PET-OMat, harmonic, on a structure that the potential relaxed and DFT didn't gives BaNi2HfO6 [C2/m] an edge ratio ν_high/ν_low of the lowest-lying vibrational band gap predicted by an ML potential (1 for a gapless spectrum) of 1, a zero-point vibrational energy (ZPVE) from a machine-learning interatomic potential of 55.1 meV atom⁻¹ and a MLIP vibrational entropy S_vib at 298 K of 228 J/(mol K).